compound; symmetry; method; result
ScSbO₄; Cmmm; LDA; "volume of the conventional unit cell 138.5 Å³; number of formula units Z 2"
rock salt AlP; Fm3̄m; PBEsol; "volume of the conventional unit cell 127.9 Å³; number of formula units Z 4; volume per atom 15.98 Å³"
Rb2IrTe3O12; C2/m; r²SCAN; "volume of the conventional unit cell 519.5 Å³; number of formula units Z 2; volume per atom 14.43 Å³"
S; Pm3̄m; vdW-DF3-opt1; "volume of the conventional unit cell 16.93 Å³; number of atoms in the cell 1; volume per atom 16.93 Å³"
Li7Ge2; Cmmm; r²SCAN; volume of the conventional unit cell (36 atoms) 540.4 Å³
La₃AgSnSe₇; P6₃; r²SCAN+rVV10; "volume of the conventional unit cell 637.0 Å³; number of formula units Z 2"
Ba3Bi2ZnO9; P-3m1; r²SCAN; volume of the conventional unit cell (15 atoms) 222.3 Å³
GaTe; R3m; PBE+D3(BJ); "volume of the conventional unit cell (hexagonal axes, 12 atoms) 357.5 Å³; volume per atom 29.79 Å³"
VSb₂; I4/mcm; LDA; "volume of the conventional unit cell (Z = 4) 232.0 Å³; volume per atom 19.33 Å³"
SrLaAg₂Si₂; Pmma; r²SCAN; volume of the conventional unit cell (Z = 2) 292.3 Å³
MgAu₂Sn; Pm; PBEsol; "volume of the conventional unit cell 79.09 Å³; number of formula units Z 1"
SrCa₂Cu₉; R3̄m; MACE-MPA-0 (machine-learned potential); volume of the conventional unit cell (hexagonal axes, 36 atoms) 610.2 Å³
InGaAsSb; Pmm2; RPBE; "volume of the conventional unit cell 125.5 Å³; number of formula units Z 1"
HgZnTe₂; I4̄2d; PBEsol; volume of the conventional unit cell (16 atoms) 495.0 Å³
SnSiO₄; I4̄; PBEsol; "volume of the conventional unit cell 214.4 Å³; number of formula units Z 2"
Ir3ZnGa4; P-4n2; r²SCAN; "volume of the conventional unit cell (Z = 4) 481.3 Å³; volume per atom 15.04 Å³"